FePt4Zn (P4/mmm), -4.5% biaxial strain in the (001) plane / DFT-PBEsol (remark: doubtful) / shortest Zn nearest-neighbour distance: 2.621 Å